First-principles data

compound	symmetry	theory	permittivity at 633 nm (ε1)	permittivity at 633 nm (ε2)
CuHf2	No. 12	r2SCAN meta-GGA	-4.4	23